Gd12Mg3Al10Si6O48 (space group No. 1) by r²SCAN -> conventional cell volume 907.7 Å³, number of atoms in the cell 79, volume per atom 11.49 Å³
NbPSe (space group No. 129) by GGA-PBEsol -> conventional cell volume (6 atoms) 105.6 Å³
Na3CuMn2Te4 (space group No. 8) by r²SCAN -> cell volume (20 atoms) 564.6 Å³
Mg3CoO4 (space group No. 221) by r2SCAN+U -> cell volume (Z = 1) 75.12 Å³, volume per atom 9.390 Å³
palladium ditelluride (space group No. 205) by rVV10 -> unit cell volume (12 atoms) 309.9 Å³
CoCu7 (space group No. 187) by SevenNet-l3i5 (machine-learned potential) -> volume of the unit cell 94.09 Å³, number of formula units Z 1
Au2Ga2S3Se (space group No. 160) by r2SCAN+D3(BJ) -> volume of the unit cell (hexagonal axes) 569.5 Å³, number of formula units Z 3
Sc2V2GeSi (space group No. 99) by GGA-PBEsol -> cell volume V (6 atoms) 98.11 Å³, volume per atom 16.35 Å³
ScI3 (space group Cmcm) by r2SCAN+D3(BJ) -> unit cell volume (Z = 4) 599.3 Å³, volume per atom 37.45 Å³
Cd2Hg2SeS3 (space group No. 5) by HSE -> unit cell volume 425.0 Å³, number of atoms in the cell 16
WMoS2Te2 (space group Cm) by r2SCAN+D3(BJ) -> volume of the conventional unit cell 253.7 Å³, number of formula units Z 2
germanium carbide (space group No. 156) by GGA-PBEsol -> unit cell volume (Z = 10) 237.6 Å³
In4As3P (space group Cm) by PET-OMat-S (machine-learned potential) -> unit cell volume 461.6 Å³, number of atoms in the cell 16
LiCa2PO (space group P4/mmm) by rMS-RPBEl -> volume of the unit cell 89.77 Å³, number of formula units Z 1
TlGaP2S7 (space group No. 5) by r²SCAN -> cell volume 528.9 Å³, number of atoms in the cell 22
TlAsSe2 (space group No. 4) by r²SCAN -> conventional cell volume 479.4 Å³, number of atoms in the cell 16